formula, symmetry, functional, minimum optical phonon frequency ω_min at the Γ point (imaginary modes negative) [cm⁻¹]
Ru5Pb3, "Cmmm, no. 65", DFT (PBEsol), 37.98
SrCaPtCu, F-43m, DFT (PBEsol), 60.95
RuSe2, "P42/mnm, no. 136", GAM, -35.31
GaAl2B2As5, "R3m, no. 160", r2SCAN meta-GGA, 54.07